With DFT-HSE06, we obtain for MgZr3 in I4/mmm, no. 139 (+0.75% isotropic strain within the (001) plane) a frequency of the lowest Γ-point optical mode (negative values denote imaginary frequencies) of 70.07 1/cm.

Calculations on zircon-type yttrium orthovanadate (-1.5% isotropic strain within the (001) plane) with DFT-r2SCAN yield a frequency of the lowest Γ-point optical mode (negative values denote imaginary frequencies) of 66.40 1/cm, an orientationally averaged electronic relative permittivity εr,∞ of 4.012, a long-wavelength index of refraction (isotropic average) of 2.003 and a birefringence n∥ − n⊥ relative to the optic axis of 0.182. When unstrained YVO4 (I41/amd) is measured, the size of the birefringence is 0.2225 (single crystal, at 633 nm, 298 K). When unstrained YVO4 (zircon type, I41/amd) is measured, the refractive index is 1.98 (at 589 nm, synthetic).

Calculations on NbW2Mo in F-43m, no. 216 with DFT-HSE06 yield a frequency of the lowest Γ-point optical mode (negative values denote imaginary frequencies) of 187.7 1/cm.

Calculations on In5Ga2N7 in R3m, no. 160 with DFT-r2SCAN yield a frequency of the lowest Γ-point optical mode (negative values denote imaginary frequencies) of 41.79 1/cm, an average lattice thermal conductivity at 300 K of 46.71 W m-1 K-1, a κL (⊥ c, 300 K) of 52.87 W m-1 K-1, a phonon thermal conductivity along the c-axis at 300 K of 34.40 W m-1 K-1 and an isotopically pure lattice thermal conductivity κ_pure at 300 K, averaged over x, y and z of 47.66 W m-1 K-1.

With DFT-PBEsol, we obtain for Ag2ZnPbTe4 in I-4, no. 82 a frequency of the lowest Γ-point optical mode (negative values denote imaginary frequencies) of 30.93 1/cm.

Calculations on YFe2Si2 in I4/mmm with DFT (LDA) yield a frequency of the lowest Γ-point optical mode (negative values denote imaginary frequencies) of 169.4 1/cm.

With DFT-HSE06, we obtain for Sc2Co3Ga in R-3m, no. 166 (uniaxially strained by +1% along [1-100], zero transverse strain) a frequency of the lowest Γ-point optical mode (negative values denote imaginary frequencies) of 89.78 1/cm.

Calculations on AlLa2Y in I-4m2, no. 119 with DFT-r2SCAN yield a frequency of the lowest Γ-point optical mode (negative values denote imaginary frequencies) of -43.00 1/cm.